Calculated properties

Cr2O3 (R-3c) was studied in HSEsol (remark: in its own antiferromagnetic order), where its magnetic moment per formula unit equals 0.00 μB.
Within PBEsol, Al2AsHTe (P3m1) is found to have a total spin moment per formula unit of 0.00 μB.